{"compound": "Ta5Nb2", "space_group": "I4/mmm, no. 139", "method": "PBEsol+DMFT", "electronic specific heat coefficient [mJ/(mol K²)]": 24.220}
{"compound": "L12 NbIr3", "system": "uniaxially strained by +1% along [110]", "method": "PBEsol+DMFT", "electronic specific heat coefficient [mJ/(mol K²)]": 3.540}
{"compound": "CoSn2", "space_group": "I4/mcm, no. 140", "method": "PBEsol+DMFT", "electronic specific heat coefficient [mJ/(mol K²)]": 4.686}
{"compound": "YRuPO", "space_group": "P4/nmm, no. 129", "system": "-1% equibiaxial strain in (001)", "method": "PBEsol+DMFT", "electronic specific heat coefficient [mJ/(mol K²)]": 3.444}
{"compound": "Ni2AuZn", "space_group": "Pmmn, no. 59", "system": "(1 0 0) facet, 6.4 Å thin film", "method": "PBEsol+DMFT", "electronic specific heat coefficient [mJ/(mol K²)]": 23.412}
{"compound": "ordered Ta0.5Nb0.5N", "space_group": "Pbcm, no. 57", "system": "SL with (m, n) = (2, 2)", "method": "PBEsol+DMFT", "electronic specific heat coefficient [mJ/(mol K²)]": 1.022}
{"compound": "Ti2V2C3N", "space_group": "R-3m, no. 166", "method": "PBEsol+DMFT", "electronic specific heat coefficient [mJ/(mol K²)]": 10.440}
{"compound": "NbCo2Al3", "space_group": "P4/mmm, no. 123", "method": "PBEsol+DMFT", "electronic specific heat coefficient [mJ/(mol K²)]": 10.818}
{"compound": "AuVTe2", "space_group": "R-3m, no. 166", "system": "under 15 GPa pressure", "method": "PBEsol+DMFT", "electronic specific heat coefficient [mJ/(mol K²)]": 5.128}
{"compound": "MoRh6Sn", "space_group": "P4/mmm, no. 123", "system": "-2% equibiaxial strain in (001)", "method": "PBEsol+DMFT", "electronic specific heat coefficient [mJ/(mol K²)]": 11.952}
{"compound": "Cr3Ir13", "space_group": "Amm2", "method": "PBEsol+DMFT", "electronic specific heat coefficient [mJ/(mol K²)]": 43.63}
{"compound": "W5Ta4Co", "space_group": "P4/mmm, no. 123", "method": "PBEsol+DMFT", "electronic specific heat coefficient [mJ/(mol K²)]": 40.38}
{"compound": "Zr4CrS4", "space_group": "I4/m, no. 87", "method": "PBEsol+DMFT", "electronic specific heat coefficient [mJ/(mol K²)]": 11.655}
{"compound": "TiPtSi2", "space_group": "Pmn21, no. 31", "method": "PBEsol+DMFT", "electronic specific heat coefficient [mJ/(mol K²)]": 3.448}
{"compound": "YRhC2", "space_group": "Amm2", "system": "+1% uniaxial strain along [010]", "method": "PBEsol+DMFT", "electronic specific heat coefficient [mJ/(mol K²)]": 1.868}
{"compound": "MnH2", "space_group": "I4/mmm, no. 139", "method": "PBEsol+DMFT", "remark": "not the ground state", "electronic specific heat coefficient [mJ/(mol K²)]": 32.55}
{"compound": "LiNbFeSn", "space_group": "F-43m", "system": "(110) surface, 8.6 Å film", "method": "PBEsol+DMFT", "electronic specific heat coefficient [mJ/(mol K²)]": 22.376}
{"compound": "1T-VTe2", "system": "-3% equibiaxial strain in (0001)", "method": "PBEsol+DMFT", "electronic specific heat coefficient [mJ/(mol K²)]": 16.293}
{"compound": "Ti2NbSb", "space_group": "P4/mmm", "method": "PBEsol+DMFT", "electronic specific heat coefficient [mJ/(mol K²)]": 7.832}
{"compound": "MgTiCu2Ga2", "space_group": "P-3m1, no. 164", "system": "using the MgScCu2Ga2 cell parameters", "method": "PBEsol+DMFT", "electronic specific heat coefficient [mJ/(mol K²)]": 5.670}
{"compound": "NbPt3", "space_group": "I4/mmm, no. 139", "method": "PBEsol+DMFT", "electronic specific heat coefficient [mJ/(mol K²)]": 5.332}
{"compound": "CaNi3Al2", "space_group": "P6/mmm, no. 191", "system": "under 8 GPa pressure", "method": "PBEsol+DMFT", "electronic specific heat coefficient [mJ/(mol K²)]": 4.584}
{"compound": "ordered W0.5Mo0.5Si2C3", "space_group": "P3m1, no. 156", "method": "PBEsol+DMFT", "electronic specific heat coefficient [mJ/(mol K²)]": 3.432}
{"compound": "Rh2Co", "system": "thin (0001)-oriented layer, approx. thickness: 13 Å, orientation: {111} (parent cubic basis), substitution: Ir for outermost Rh", "method": "PBEsol+DMFT", "electronic specific heat coefficient [mJ/(mol K²)]": 23.319}